## Hf4AlC3 (space group P6_3/mmc)
DFT-r2SCAN results
heat capacity Cv at 50 K: 32.8 J/(mol K)
heat capacity Cv at 100 K: 82.4 J/(mol K)
heat capacity Cv at 200 K: 131.2 J/(mol K)
heat capacity Cv at 298 K: 158.4 J/(mol K)
heat capacity Cv at 600 K: 186.4 J/(mol K)
heat capacity Cv at 1000 K: 194.4 J/(mol K)

## Li4Y3BiSe8 (space group R-3m)
DFT-r2SCAN results
heat capacity Cv at 50 K: 142 J/(mol K)
heat capacity Cv at 100 K: 286 J/(mol K)
heat capacity Cv at 200 K: 365 J/(mol K)
heat capacity Cv at 298 K: 382 J/(mol K)
heat capacity Cv at 600 K: 395 J/(mol K)
heat capacity Cv at 1000 K: 398 J/(mol K)

## K2Sn2O3 (space group I2_13)
DFT-r2SCAN results
heat capacity Cv at 50 K: 49.0 J/(mol K)
heat capacity Cv at 100 K: 100.8 J/(mol K)
heat capacity Cv at 200 K: 139.3 J/(mol K)
heat capacity Cv at 298 K: 154.7 J/(mol K)
heat capacity Cv at 600 K: 168.7 J/(mol K)
heat capacity Cv at 1000 K: 172.2 J/(mol K)

## CaSnN2 (space group R-3m)
DFT-r2SCAN results
heat capacity Cv at 50 K: 8.8 J/(mol K)
heat capacity Cv at 100 K: 30.8 J/(mol K)
heat capacity Cv at 200 K: 63.2 J/(mol K)
heat capacity Cv at 298 K: 79.2 J/(mol K)
heat capacity Cv at 600 K: 94.0 J/(mol K)
heat capacity Cv at 1000 K: 97.6 J/(mol K)